Computed values

We ran HISS on L12 Ir$_3$Ta (space group Pm$\bar{3}$m) and found that its unit cell volume is 58.01 Å³, its number of atoms in the cell is 4 and its volume per atom is 14.50 Å³.

When N$_4$O$_4$Ti$_6$Tl (space group P2$_1$/m) is calculated with r2SCAN, the unit cell volume is 712.2 Å³, the number of atoms in the cell is 60 and the volume per atom is 11.87 Å³.